First-principles data

crystal  symmetry  method  refractive index at 589 nm (across c)  refractive index at 589 nm (along c)
Rb2IrBr4F2  I4/mmm  r2SCAN+rVV10 shifted to the HSE06 gap  1.88  1.53